At the r2SCAN level, Cs2RhCl2F4 [I4/mmm] shows a total magnetic moment per atom of 0.1 Bohr magnetons per atom.
According to Stillinger-Weber (force field), CdHg3Zn4Te8 [P3m1, no. 156] has a cell volume per atom of 31 Å^3/atom.
According to r2SCAN, Nb3NiAl3Ge2 [P-62m] has a principal EFG component Vzz at the Ge site of -4.09 ×10²¹ V/m², an asymmetry parameter η of the Ge EFG tensor of 0.00, a size of the Ge NMR quadrupolar coupling CQ of 19.4 MHz and a highest NQR transition frequency for Ge of 3.23 MHz.
At the r2SCAN shifted to the HSE06 gap level, Mg2ZrSnO6 [R3, no. 146] shows an energy at which direct absorption first reaches 1 per micrometre of 5.92 eV, a calculated offset of the absorption onset above the band gap of 0.09 eV, an energy at which direct absorption first reaches 10 per micrometre of 6.14 eV, an optical absorption coefficient for vertical transitions at a wavelength of 589 nm of 0.00 per μm and an ideal solar cell efficiency for a 0.5 μm thick absorber with direct absorption only of 0.0 %.
At the r2SCAN+rVV10 level, KGa3Br8 [C2/m] shows an E_above_hull of 48 meV per atom, a cohesive energy of 2.87 eV/atom and a density ρ of 3.59 g cm⁻³.
According to PET-MAD-S 1.6 (machine-learned potential), Mg2CdO3 [P-3m1, no. 164] (-0.8% biaxial strain in the (10-10) plane) has a strain energy Es of 1.376 meV per atom and an average in-plane stress (tensile positive) of -2.625 GPa.
At the r2SCAN+rVV10 level, 2H-lead iodide [P-3m1, no. 164] shows a principal EFG component Vzz at the Pb site of 1.53 ×10²¹ V/m², an asymmetry parameter η of the Pb EFG tensor of 0.00, a principal EFG component Vzz at the I site of 1.06 ×10²¹ V/m², an asymmetry parameter η of the I EFG tensor of 0.00, a size of the I NMR quadrupolar coupling CQ of 17.7 MHz and a highest NQR transition frequency for I of 5.30 MHz.
At the r2SCAN level, Ti4InSn [C2/m, no. 12] shows an average QTAIM atomic volume of Ti of 14.7 Å³, an average QTAIM atomic volume of In of 24.8 Å³ and an average QTAIM atomic volume of Sn of 26.2 Å³.
At the r2SCAN level, Pd6Zn2Si [P-62m, no. 189] shows a ρλ figure of merit along the worst transport axis of 12.4 ×10⁻¹⁶ Ω m².
At the r2SCAN+U shifted to the HSE06 gap level, Mn6(PO4)4·H2O [Cc] shows a long-wavelength refractive index of 1.69, an ion-clamped dielectric constant of 2.84, a refractive index at a wavelength of 589 nm of 1.70, a long-wavelength Δn of 0.005, a birefringence (λ = 589 nm) of 0.005 and a Vd of 60.
According to PBEsol, the Cl_Te defect (next to 1 Cd, 1 Pb and 4 Sn) in Pb2CdSnTe4 [P4mm, no. 99] (1 in 16) has an average DOS within approximately ±0.4 eV of the Fermi level of 0.141 states/eV per atom.
According to r2SCAN+rVV10 shifted to the HSE06 gap, C9H10N4O [P-1, no. 2] has a principal refractive index at 589 nm (37° from b) of 1.53, a n(589 nm) at 39° from the a axis of 1.77 and a n at 589 nm along the indicatrix axis 53° from the crystallographic c axis of 2.10.